Computed values

1. Co2Mn3O8 (No. 186): BEEF-vdW (remark: not the ground state) unit cell volume (Z = 2) 260.2 Å³